Simulation summary

HSE06 run on CdSiP2 in #122, Cd antisite on the P site (remark: further charges may be stable) finished: PL FWHM (300 K, hole capture, initial charge 0) = 0.28 eV
r2SCAN with HSE06 band edges run on ordered Cd0.25Zn0.75S in #215, S antisite on the Cd site finished: PL FWHM (300 K, hole capture, initial charge -1) = 0.59 eV
r2SCAN with HSE06 band edges run on BiSc(BO3)2 in R-3, Ni on Sc's site finished: FWHM at 300 K of the luminescence from electron capture by a centre of charge 0 = 0.69 eV
r2SCAN with HSE06 band edges run on ilmenite-type CuVO3 in #148, vacancy on the O sublattice (remark: further charges may be stable) finished: PL FWHM (300 K, hole capture, initial charge +1) = 0.25 eV
r2SCAN+rVV10 with HSE06 band edges run on Ba6Te3SeS2 in #12, vacancy on the Se sublattice (remark: further charges may be stable) finished: FWHM at 300 K of the luminescence from electron capture by a centre of charge +2 = 0.33 eV
r2SCAN+rVV10 with HSE06 band edges run on WO(P2O7) in #12, F replacing O, Wyckoff position 4i (0.01, 0, 0.76) (remark: further charges may be stable; Its formation energy is below zero at every Fermi level, so either the crystal takes up this defect in bulk, or a competing phase that would limit it isn't listed) finished: PL FWHM (300 K, hole capture, initial charge 0) = 0.72 eV
r2SCAN with HSE06 band edges run on ErPO4 in I41/amd, Mg on Er's site (remark: further charges may be stable) finished: FWHM at 300 K of the luminescence from electron capture by a centre of charge 0 = 0.79 eV
r2SCAN with HSE06 band edges run on hawleyite (CdS), vacancy on the Cd sublattice (remark: further charges may be stable) finished: FWHM at 300 K of the luminescence from electron capture by a centre of charge -1 = 0.40 eV
r2SCAN with HSE06 band edges run on Sc2TeO6 in #136, Mg replacing Sc (remark: further charges may be stable) finished: FWHM at 300 K of the luminescence from electron capture by a centre of charge 0 = 0.70 eV
r2SCAN with HSE06 band edges run on Sr2ZnMoO6 in I4/m, F on O's site, site 8h at 0.22 0.3 0 (remark: further charges may be stable) finished: PL FWHM (300 K, hole capture, initial charge 0) = 0.61 eV
r2SCAN with HSE06 band edges run on chalcopyrite GaAs0.5P0.5, As antisite on the Ga site finished: FWHM at 300 K of the luminescence from electron capture by a centre of charge +1 = 0.25 eV
r2SCAN with HSE06 band edges run on HfS2 in #227, P replacing S (remark: further charges may be stable) finished: PL FWHM (300 K, hole capture, initial charge -1) = 0.33 eV